{"compound": "Er2CdS4", "space_group": "Fd-3m", "observed": "optical gap = 1.8 eV (spinel, approximate, optical absorption)", "method": "DFT-HSE06", "remark": "4f levels left out", "computed band gap [eV]": 2.11}
{"compound": "C12H18AgN5O3S", "space_group": "Pmn21, No. 31", "method": "r2SCAN+rVV10", "computed band gap [eV]": 3.68}
{"compound": "monoclinic nickel diphosphide", "system": "structure relaxed at the r²SCAN level", "observed": "optical gap = 0.73 eV (300 K, direct)", "method": "mTASK", "computed band gap [eV]": 0.67}
{"compound": "thallium osmium oxide Tl2OsO5", "space_group": "P63/m, No. 176", "method": "DFT-PBEsol", "computed band gap [eV]": 0.83}
{"compound": "nickel nitride", "space_group": "P6322, No. 182", "system": "-3% strain applied along the [11-20] axis", "method": "vdW-DF-cx", "computed band gap [eV]": 0.00}
{"compound": "Zn2SSe", "space_group": "Cm, No. 8", "method": "DFT-HSE06", "computed band gap [eV]": 2.63}
{"compound": "lanthanum zinc silicide LaZn3Si", "space_group": "I4mm, No. 107", "system": "(100) face, film thickness 4.2 Å", "method": "DFT-HSE06", "computed band gap [eV]": 0.00}
{"compound": "PdCu4 intermetallic", "space_group": "P42/m, No. 84", "system": "+2.4% equibiaxial strain in (001)", "method": "WC", "computed band gap [eV]": 0.00}